According to r2SCAN, Mg₂CdSc₆Zn₃ [No. 65] has a volume of the conventional unit cell (Z = 2) of 493.2 Å³ and a volume per atom of 20.55 Å³.
According to HSE06, Be₂Ge₂P₃As [No. 5] has a unit cell volume of 286.0 Å³ and a number of formula units Z of 2.